First-principles data

crystal, symmetry, method, plasma frequency [eV], rms Fermi velocity [×10⁵ m/s], resistivity times mean free path [×10⁻¹⁶ Ω m²], lowest plasma frequency [eV], highest plasma frequency [eV], resistivity times mean free path along best axis [×10⁻¹⁶ Ω m²]
SnIr3Te5, P2/m, r2SCAN, 2.08, 3.14, 38.1, 1.67, 2.30, 31.4
BaCa2Mg, P4mm, r2SCAN, 2.62, 3.47, 27.3, 2.09, 2.85, 24.7
ScCoRuP2, I-4m2, r2SCAN, 4.20, 4.75, 13.9, 3.63, 5.14, 10.1
ScCo6As4, P-6m2, r2SCAN, 1.33, 1.47, 45.7, 0.81, 2.00, 21.6
Sn3Se, Pmm2, r²SCAN+rVV10, 6.18, 10.9, 15.0, 5.97, 6.55, 13.9
Ca3Pt3Cu, Cmcm, r2SCAN, 3.68, 5.45, 20.9, 3.33, 4.26, 15.7
CoIr2, Cmcm, r2SCAN, 3.87, 3.15, 11.3, 3.35, 4.17, 9.91
BaAu5Ga3, Cmcm, r2SCAN, 3.79, 5.77, 21.0, 3.23, 4.49, 15.6
ScTiPt2Cu2Al2, P-4m2, r2SCAN, 3.49, 3.70, 15.8, 3.35, 3.56, 15.4
Sc7Sn3N2, Cmmm, r2SCAN, 2.67, 2.95, 21.4, 2.25, 2.99, 17.0
LiTi3Se6, P-3m1, r²SCAN+rVV10, 2.00, 2.61, 35.0, 0.40, 2.43, 23.7
Y5Ru4Ga, P4/mmm, r2SCAN, 5.60, 6.55, 10.6, 4.66, 6.02, 9.25
ScNb4Ru5, P4/mmm, r2SCAN, 4.24, 3.47, 10.9, 2.73, 4.82, 8.44
CaAc2TlN, P4/mmm, r²SCAN+rVV10, 1.47, 3.75, 91.6, 1.41, 1.50, 87.5
Ti2NbAl3, Cmmm, r2SCAN, 4.81, 4.93, 10.9, 4.52, 5.19, 9.89
Pt5Au, C2/m, r2SCAN, 6.17, 3.97, 6.06, 5.17, 6.87, 4.90
CuSn2, Pnma, r2SCAN, 6.58, 9.81, 11.8, 6.08, 7.18, 10.1
ZrCo5Ga7, Imm2, r2SCAN, 3.09, 3.22, 19.3, 2.73, 3.45, 14.1
Ca3AuSb, P21/m, r²SCAN+rVV10, 2.02, 3.67, 49.5, 1.41, 2.79, 30.2
Ca3Mg4, I4/mmm, r2SCAN, 4.98, 7.42, 15.5, 4.86, 5.04, 14.7
Y2CoAuC, P4/mmm, r2SCAN, 3.41, 4.48, 19.7, 3.36, 3.49, 19.3
BaAgSi2, Cmcm, r2SCAN, 3.47, 5.71, 25.2, 2.68, 3.96, 19.2
La2Pd5Ag, I4/mmm, r2SCAN, 4.20, 9.32, 26.2, 4.02, 4.28, 25.2
V4GeSiN2, P-6m2, r2SCAN, 3.27, 3.28, 16.8, 2.49, 3.60, 13.6